At the DFT-r2SCAN level, Sr2AlSi2 (space group C2/m, No. 12) shows a resistivity times mean free path along worst axis of 61.3 ×10⁻¹⁶ Ω m².
According to DFT-r2SCAN, Sc6ZnSb2 (space group P-62m, No. 189) has a resistivity times mean free path along worst axis of 61.9 ×10⁻¹⁶ Ω m² and a spin polarisation of current of 51 %.
According to DFT-r2SCAN, Hf3Co4As4 (space group Pm, No. 6) has a resistivity times mean free path along worst axis of 72.9 ×10⁻¹⁶ Ω m² and a spin polarisation of current of 36 %.
At the r²SCAN+rVV10 level, La6Si2AsI3 (space group C2/m, No. 12) shows a resistivity times mean free path along worst axis of 72.3 ×10⁻¹⁶ Ω m².
At the DFT-r2SCAN level, Mg3Pd4Pt3P2 (space group Cmmm, No. 65) shows a resistivity times mean free path along worst axis of 20.5 ×10⁻¹⁶ Ω m².
According to DFT-r2SCAN, NbVMo6 (space group Amm2, No. 38) has a resistivity times mean free path along worst axis of 8.68 ×10⁻¹⁶ Ω m².
At the DFT-r2SCAN level, BaIrZn3 (space group Imma, No. 74) shows a resistivity times mean free path along worst axis of 31.8 ×10⁻¹⁶ Ω m².
According to DFT-r2SCAN, LaHfCuAs3 (space group P2_1/m, No. 11) has a resistivity times mean free path along worst axis of 60.6 ×10⁻¹⁶ Ω m².